DFT results

Calculations on Cu3SbSe4 in I-42m with r2SCAN meta-GGA yield a unit-cell volume (16 atoms) of 362.3 Å³.
Calculations on rock salt HfN with MS2 yield a unit-cell volume of 90.90 Å³ and a number of atoms in the cell of 8.
With DFT (PBEsol), we obtain for In2PSb in P-4m2 a unit-cell volume of 119.2 Å³ and a number of atoms in the cell of 4.
Calculations on Ag2MoO4 in Fd-3m with r2SCAN+rVV10 yield a unit-cell volume of 789.6 Å³ and a number of formula units Z of 8.
With BLYP, we obtain for PtAg in P63/mmc a unit-cell volume of 70.64 Å³ and a number of atoms in the cell of 4.
Calculations on Sr2TaTiO6 in Fm-3m with DFT (PBE) yield a unit-cell volume of 514.2 Å³ and a number of atoms in the cell of 40.
Calculations on M'-YTaO4 in P2/c with r2SCAN meta-GGA yield a unit-cell volume of 147.5 Å³ and a number of atoms in the cell of 12.
With r2SCAN meta-GGA, we obtain for PdPtGe2 in Pmn21 a unit-cell volume (Z = 2) of 130.3 Å³.
Calculations on ZrAuZn2 in Fm-3m with vdW-DF-cx yield a unit-cell volume (Z = 4) of 257.1 Å³ and a volume per atom of 16.07 Å³.
Calculations on ZnHgSeTe in R3m with DFT (PBE) yield a unit-cell volume (hexagonal axes) of 359.9 Å³ and a number of atoms in the cell of 12.
Calculations on FeIr3 in I4/mmm with r2SCAN meta-GGA yield a unit-cell volume of 110.3 Å³ and a number of formula units Z of 2.
Calculations on AgCuIn4 in I422 with DFT (PBE) yield a unit-cell volume (12 atoms) of 262.9 Å³.
With r2SCAN+rVV10, we obtain for PdIn2GeTe5 in P21 a unit-cell volume of 2225 Å³, a number of atoms in the cell of 72 and a volume per atom of 30.90 Å³.
Calculations on SiGeN2O in P21 with DFT (PBEsol) yield a unit-cell volume (Z = 2) of 128.9 Å³.
Calculations on 3R-CaSi2 with r2SCAN meta-GGA yield a unit-cell volume (hexagonal axes) of 201.7 Å³ and a number of formula units Z of 3.
With DFT (PBEsol), we obtain for Rb3K7Cd3O8 in Cm a unit-cell volume (Z = 2) of 840.4 Å³.
With LAK, we obtain for Ge6SSe2Te3 in C2/m (remark: doubtful: this method may have relaxed the cell to another structure than the given one) a unit-cell volume of 680.9 Å³, a number of atoms in the cell of 24 and a volume per atom of 28.37 Å³.
With r2SCAN meta-GGA, we obtain for GdRhP in I41md a unit-cell volume of 225.8 Å³ and a number of formula units Z of 4.
Calculations on Li2TlP in Fm-3m with r2SCAN+D3(BJ) yield a unit-cell volume of 277.9 Å³ and a number of formula units Z of 4.
With PET-OMat-S (machine-learned potential), we obtain for Li2PbTiSe4 in Pmm2 a unit-cell volume (8 atoms) of 185.3 Å³.
With r2SCAN meta-GGA, we obtain for LuYO3 in R-3 a unit-cell volume (hexagonal axes, Z = 6) of 424.2 Å³.
With vdW-DF-cx, we obtain for rhombohedral BiI3 a unit-cell volume (hexagonal axes, Z = 6) of 1012 Å³.
With r2SCAN meta-GGA, we obtain for UBeSi in P63/mmc a unit-cell volume (Z = 2) of 105.2 Å³ and a volume per atom of 17.54 Å³.
With r2SCAN meta-GGA, we obtain for TiTaNbMo3 in Cmm2 a unit-cell volume (Z = 2) of 197.3 Å³.
With HSE06 hybrid DFT, we obtain for In2Ga4AsP3BiSb in C2 a unit-cell volume (24 atoms) of 614.4 Å³.
With r2SCAN meta-GGA, we obtain for wurtzite SiC a unit-cell volume (4 atoms) of 41.36 Å³.
With DFT (PBEsol), we obtain for ordered SnS1.25Se0.75 in Cm a unit-cell volume (24 atoms) of 584.9 Å³.
With PET-OMAD-S (machine-learned potential), we obtain for Cd2MgBr6 in P-3m1 a unit-cell volume of 251.6 Å³, a number of formula units Z of 1 and a volume per atom of 27.96 Å³.
With r2SCAN meta-GGA, we obtain for Rb3Na2ScF9 in P-3m1 a unit-cell volume of 240.8 Å³ and a number of atoms in the cell of 15.
With DFT (PBE), we obtain for Ga2Te2Se in Cc a unit-cell volume of 609.4 Å³ and a number of formula units Z of 4.
With DFT (PBEsol), we obtain for CaNiSi2 in P63/mmc a unit-cell volume (Z = 2) of 134.6 Å³.
Calculations on LaAlTaNbO8 in P2 with SevenNet-l3i5+D3(BJ) (machine-learned potential) yield a unit-cell volume (12 atoms) of 147.0 Å³.